| Formula | Symmetry | Theory | Remark | Result |
|---|---|---|---|---|
| PdAs$_{2}$O$_{6}$ | No. 162 | HSE06 | - | ε$_{∞}$ 4.47; refraction index 2.11; optical anisotropy Δn 0.031; sub-bandgap reflectance 0.128; electronic part of the polarisability (α$_{el}$) 12.2 Å³ per formula unit |
| KCuO | No. 139 | r²SCAN | - | ε$_{∞}$ 3.68; vibrational part of the static dielectric constant 2.56; refraction index 1.92; optical anisotropy Δn 0.208; sub-bandgap reflectance 0.099; electronic part of the polarisability (α$_{el}$) 6.60 Å³ per formula unit |
| BaYbSi$_{4}$N$_{7}$ | No. 186 | r2SCAN and HSE06 | - | ε$_{∞}$ 4.73; refraction index 2.18; optical anisotropy Δn 0.001; sub-bandgap reflectance 0.137; electronic part of the polarisability (α$_{el}$) 20.4 Å³ per formula unit |
| MnH2CPO6 | C2/m | HSE06 | - | ε$_{∞}$ 2.57; refraction index 1.60; optical anisotropy Δn 0.099; sub-bandgap reflectance 0.054; electronic part of the polarisability (α$_{el}$) 9.50 Å³ per formula unit |
| Cs4FeO3 | P-1 | HSE06 | - | ε$_{∞}$ 3.47; refraction index 1.86; optical anisotropy Δn 0.032; sub-bandgap reflectance 0.091; electronic part of the polarisability (α$_{el}$) 22.3 Å³ per formula unit |
| Sr4Hf3O10 | Cmce | HSE06 | - | ε$_{∞}$ 3.75; refraction index 1.94; optical anisotropy Δn 0.018; sub-bandgap reflectance 0.102; electronic part of the polarisability (α$_{el}$) 27.8 Å³ per formula unit |
| La$_{3}$MnGaS$_{7}$ | No. 173 | HSE06 | - | ε$_{∞}$ 6.26; refraction index 2.50; optical anisotropy Δn 0.019; sub-bandgap reflectance 0.184; electronic part of the polarisability (α$_{el}$) 42.1 Å³ per formula unit |
| TiNbSbO6 | P-1 | r²SCAN | - | ε$_{∞}$ 5.88; vibrational part of the static dielectric constant 39.9; refraction index 2.42; optical anisotropy Δn 0.157; sub-bandgap reflectance 0.173; electronic part of the polarisability (α$_{el}$) 16.4 Å³ per formula unit |
| YScO$_{3}$ | No. 62 | r²SCAN | - | ε$_{∞}$ 4.35; vibrational part of the static dielectric constant 21.7; refraction index 2.08; optical anisotropy Δn 0.054; sub-bandgap reflectance 0.124; electronic part of the polarisability (α$_{el}$) 7.71 Å³ per formula unit |
| Ba2CoUO6 | Fm-3m | r2SCAN+U and HSE06 | has imaginary modes | ε$_{∞}$ 4.38; vibrational part of the static dielectric constant 13.8; refraction index 2.09; optical anisotropy Δn 0.000; sub-bandgap reflectance 0.125; electronic part of the polarisability (α$_{el}$) 18.7 Å³ per formula unit |
| NbVO5 | Pnma | HSE06 | - | ε$_{∞}$ 4.38; refraction index 2.09; optical anisotropy Δn 0.037; sub-bandgap reflectance 0.125; electronic part of the polarisability (α$_{el}$) 14.6 Å³ per formula unit |
| NdWBO$_{6}$ | No. 4 | r2SCANh | - | ε$_{∞}$ 3.67; frequency of the softest optical mode at the Brillouin-zone center 62 cm-1; highest zone-centre phonon wavenumber with the longitudinal-optical (LO) correction 1496 cm-1 |